Ba$_{4}$O$_{2}$TeSe in #38 / MACE-MPA-0 (machine-learned potential) / unit-cell volume (Z = 2): 526.4 Å³
Pb$_{3}$CdS$_{4}$ in #166 / r2SCAN+rVV10 / cell volume V (hexagonal axes): 589.0 Å³ / number of atoms in the cell: 24
AgCdAlTe3 in Cc / DFT-r2SCAN / unit cell volume (24 atoms): 772.8 Å³
Fe2CoPdN in P4/mmm / DFT-r2SCAN / unit cell volume: 56.25 Å³ / number of formula units Z: 1 / volume per atom: 11.25 Å³
NbW$_{8}$Mn in #160 / DFT-r2SCAN / volume of the conventional unit cell (hexagonal axes, Z = 3): 475.2 Å³
Cu$_{4}$Al$_{3}$ in #71 / DFT-PBEsol / conventional cell volume (14 atoms): 178.7 Å³ / volume per atom: 12.76 Å³
Ta$_{3}$MoGe$_{2}$C$_{2}$ in #156 / SOGGA / unit cell volume (8 atoms): 108.9 Å³
half-Heusler MgCuSb in F-43m / DFT (LDA) / unit cell volume (12 atoms): 225.3 Å³
AgIn$_{4}$ in #187 / SevenNet-l3i5 (machine-learned potential) / cell volume V (Z = 2): 254.4 Å³
LiAgSnF6 in P-31c / DFT-r2SCAN / cell volume V: 237.8 Å³ / number of atoms in the cell: 18
Li$_{2}$CaC in #225 / DFT-r2SCAN / volume of the unit cell (Z = 4): 191.4 Å³
RhPtCuAl in #47 / AM05 / unit cell volume: 52.54 Å³ / number of atoms in the cell: 4 / volume per atom: 13.13 Å³
CoNi$_{4}$Si$_{10}$ in #166 / DFT (LDA) / volume of the conventional unit cell (hexagonal axes, Z = 3): 569.4 Å³
Au$_{2}$Pt$_{7}$ in #162 / DFT-r2SCAN / cell volume V (9 atoms): 141.6 Å³
V2Rh6Pt in C2/m / DFT-r2SCAN / volume of the conventional unit cell (18 atoms): 246.4 Å³ / volume per atom: 13.69 Å³
Sr$_{2}$In$_{6}$Pb in #164 / MACE-MPA-0 (machine-learned potential) / cell volume (Z = 1): 277.2 Å³